First-principles data

According to rev-vdW-DF2, Se3Te5W4 in Pm has a unit cell volume of 283.1 Å³ and a number of formula units Z of 1. According to LDA, Ga2Pt3Sr in P6/mmm has a unit cell volume (6 atoms) of 106.1 Å³. According to PBEsol, Ca2LiN2Ni in P42/mnm has a unit cell volume (12 atoms) of 177.4 Å³. According to PBE+D3(BJ), TiMoS2Se2 in P3m1 has a unit cell volume (6 atoms) of 113.9 Å³. At the r2SCAN level, HfN6NbTa2Ti2 in Pmm2 shows a unit cell volume (12 atoms) of 125.9 Å³. At the PET-MAD-S 1.6 (machine-learned potential) level, Cd4SSe4Zn in Imm2 shows a unit cell volume of 535.6 Å³ and a number of formula units Z of 2. At the MACE-MPA-0 (machine-learned potential) level, InKO2 in R-3m shows a unit cell volume (hexagonal axes) of 181.3 Å³ and a number of atoms in the cell of 12. At the r2SCAN level, Mo3Cr3Si2 in R32 shows a unit cell volume (hexagonal axes, 24 atoms) of 311.8 Å³ and a volume per atom of 12.99 Å³. According to MACE-MPA-0 (machine-learned potential), SnSi2O6 in C222 has a unit cell volume of 296.8 Å³ and a number of formula units Z of 2. At the r2SCAN+rVV10 level, Ga3Sb17 in Cm shows a unit cell volume (Z = 2) of 1198 Å³. According to PBEsol, CN3Ta2V2 in P3m1 has a unit cell volume of 94.69 Å³ and a number of atoms in the cell of 8. At the r2SCAN level, MoSe6TiV2 in R3 (remark: doubtful) shows a unit cell volume (hexagonal axes, 30 atoms) of 612.2 Å³. According to PET-OMat-S (machine-learned potential), CuGaO2 in Pna21 has a unit cell volume (16 atoms) of 196.9 Å³. According to r2SCAN, As2CaO6 in P-31m has a unit cell volume of 103.9 Å³ and a number of atoms in the cell of 9. At the BLYP level, BaSrTi2O6 in Fm-3m shows a unit cell volume (40 atoms) of 523.0 Å³. At the r2SCAN level, MnPt2Zn8 in Immm shows a unit cell volume of 319.2 Å³ and a number of atoms in the cell of 22. According to r2SCAN+rVV10, AgFeS2 in Pmc21 has a unit cell volume (Z = 2) of 163.5 Å³. According to PBE, GeNiPtSi in Pmn21 has a unit cell volume (Z = 2) of 117.4 Å³. According to r2SCAN, GeRu2SiSr in I4mm has a unit cell volume (Z = 2) of 187.6 Å³ and a volume per atom of 18.76 Å³. At the PBEsol level, wurtzite-derived Zn2SbN3 in Cmc21 shows a unit cell volume (24 atoms) of 309.2 Å³ and a volume per atom of 12.88 Å³. At the r2SCAN level, O2Zr in P3121 shows a unit cell volume (Z = 3) of 228.0 Å³. At the rev-vdW-DF2 level, zinc-blende GeSi in F-43m shows a unit cell volume of 175.7 Å³ and a number of formula units Z of 4. According to r2SCAN, FePtSi in Pnma has a unit cell volume (12 atoms) of 164.8 Å³. According to MS0, F5FrPb2 in I4/mmm has a unit cell volume (Z = 2) of 324.1 Å³.